Simulation summary

## hexagonal HfV2B6 (P6/mmm, no. 191)
HSE06 hybrid DFT results
unit cell volume (Z = 1): 75.83 Å³
volume per atom: 8.426 Å³

## CoTa2S6 (C2/m)
r2SCAN+rVV10 results
volume of the unit cell: 1346 Å³
number of formula units Z: 8